Simulation summary

TaNbC in P213 was studied in PBE, where its energy of formation equals -0.29 eV/atom.